G0W0 from r²SCAN run on Li3InV2O8 (C2/m) finished: G0W0-corrected r2SCAN minimum direct band gap = 5.65 eV, Eg,dir − Eg (G0W0 on r2SCAN) = 0.07 eV